Calculated properties

PET-OMat-S (machine-learned potential) gives RbKSrCaSb2 in Pmm2 a unit-cell volume (6 atoms) of 258.6 Å³ and a volume per atom of 43.10 Å³.
LAK gives MgHf3N in Pm-3m a unit-cell volume (Z = 1) of 90.12 Å³.
r²SCAN gives Cu2InGaS4 in I-4 a unit-cell volume of 318.0 Å³ and a number of atoms in the cell of 16.
GGA-PBEsol gives Ru2GeTa in P4/mmm a unit-cell volume of 58.13 Å³, a number of formula units Z of 1 and a volume per atom of 14.53 Å³.
r²SCAN+rVV10 gives C3H in R-3m a unit-cell volume (hexagonal axes) of 144.7 Å³ and a number of formula units Z of 6.
r²SCAN gives Ca3Au2Ga4 in C2/m a unit-cell volume of 386.8 Å³ and a number of formula units Z of 2.
r²SCAN gives Co3Cu5Be2 in P4/mmm a unit-cell volume of 103.6 Å³, a number of formula units Z of 1 and a volume per atom of 10.36 Å³.
optB88-vdW gives BaSn3Pd in I4mm a unit-cell volume (Z = 2) of 283.1 Å³.
r²SCAN gives VCu3 in P4/mmm a unit-cell volume (4 atoms) of 47.48 Å³.
LDA predicts that InBNP in P-6m2 has a unit-cell volume of 66.85 Å³ and a number of atoms in the cell of 4.
r²SCAN gives IrPSe in P21/c a unit-cell volume (Z = 4) of 205.4 Å³.
r²SCAN predicts that Ag2HgSiSe2S2 in C2 has a unit-cell volume (Z = 2) of 382.4 Å³ and a volume per atom of 23.90 Å³.
SevenNet-0 (machine-learned potential) gives FeBi2SnO6 in P21/c a unit-cell volume (Z = 2) of 268.8 Å³.
r²SCAN predicts that K5Sr2P3 in I4/mmm has a unit-cell volume of 671.8 Å³, a number of atoms in the cell of 20 and a volume per atom of 33.59 Å³.
r²SCAN predicts that BaCu2S2 in I4/mmm has a unit-cell volume (Z = 2) of 191.1 Å³ and a volume per atom of 19.11 Å³.
MEAM (force field) gives Pt5Cu in C2/m a unit-cell volume of 175.5 Å³ and a number of formula units Z of 2.